DFT results

Task: estimate the HSE06 + SOC result for holes in SeS (C2).
Answer: S (300 K, doping 1e+18 cm⁻³) 556 uV/K, S (300 K, doping 1e+19 cm⁻³) 359 uV/K, S (300 K, doping 1e+20 cm⁻³) 174 uV/K and S (300 K, doping 1e+21 cm⁻³) 56 uV/K

Q: What does HSE06 + SOC give for hole carriers in cubic perovskite rubidium trifluorocadmate?
A: The S (300 K, doping 1e+18 cm⁻³) is 694 uV/K, the S (300 K, doping 1e+19 cm⁻³) is 496 uV/K, the S (300 K, doping 1e+20 cm⁻³) is 297 uV/K and the S (300 K, doping 1e+21 cm⁻³) is 104 uV/K.